Computed values

KBeH3 (P21/c); DFT (r2SCAN); formation energy: -0.3 eV/atom
Bi4Te1.5Se1.5 (R-3m), random-alloy phase; r²SCAN+rVV10 (remark: HSE06's gap comes out narrower than the semilocal one, so one of them is wrong); formation energy: -0.2 eV/atom
LaMgAu2Ga (I-4m2); DFT (r2SCAN); formation energy: -0.7 eV/atom
Sc8GaAl2 (Immm); DFT (r2SCAN); formation energy: -0.3 eV/atom